Formula  Symmetry  Functional  Vibrational contribution to the entropy at 50 K [J/(mol K)]  Vibrational contribution to the entropy at 100 K [J/(mol K)]  Vibrational contribution to the entropy at 200 K [J/(mol K)]  Vibrational contribution to the entropy at 298 K [J/(mol K)]  Vibrational contribution to the entropy at 600 K [J/(mol K)]  Vibrational contribution to the entropy at 1000 K [J/(mol K)]
rhombohedral ErHCl  R-3m  r2SCAN+rVV10  7.8  24.6  51.9  71.1  110.7  144.9
tetragonal BaGeAs2  I-42d  r2SCAN+rVV10  28.8  68.8  126.0  163.2  231.2  281.6
rhombohedral potassium lithium iridium oxide (KLi6IrO6)  R-3m  DFT-r2SCAN  11  42  130  217  421  589
quadruple perovskite CaCu3Ru4O12  -  DFT-r2SCAN  14  74  230  368  670  912